Q: What does PBE+D3(BJ) give for W3MoS8 in P-6m2, no. 187?
A: The cell volume is 208.5 Å³ and the number of formula units Z is 1.

Task: estimate the DFT (r2SCAN) result for ordered In1.5Al0.5O3 in R-3, no. 148.
Answer: unit cell volume (hexagonal axes, 60 atoms) 708.6 Å³ and volume per atom 11.81 Å³

Task: estimate the vdW-DF3-opt2 result for Zr4NiGa in I422, no. 97.
Answer: unit cell volume (12 atoms) 226.9 Å³

Q: What does DFT (r2SCAN) give for Mg2ZnAl in Pm, no. 6?
A: The unit cell volume (4 atoms) is 74.02 Å³.

Task: estimate the r2SCAN+rVV10 result for Ir2Ga2Ge in Pbcn, no. 60.
Answer: conventional cell volume 612.0 Å³ and number of formula units Z 8

Task: estimate the DFT (r2SCAN) result for NaHS in P213.
Answer: unit cell volume (Z = 4) 206.3 Å³ and volume per atom 17.19 Å³

Task: estimate the PBE0 result for rutile-type osmium dioxide.
Answer: volume of the conventional unit cell (Z = 2) 64.32 Å³

Q: What does DFT-PBE give for Sr3Ta2SnO9 in P4/mmm, no. 123?
A: The volume of the unit cell is 206.6 Å³ and the number of atoms in the cell is 15.